DFT results

AgGaTe2 (space group I-42d), (110) surface, ending in Te over AgGa, from the bulk band edges; r2SCAN+rVV10; surface electron affinity: 4.35 eV